First-principles data

DFT-r2SCAN predicts that amorphous Te43Sb32As25 (remark: a learned potential made the glass) has a static dielectric constant of 45.860.
DFT-r2SCAN predicts that amorphous Ge20Si12As5Se63 (remark: a learned potential made the glass) has a static dielectric constant of 8.644.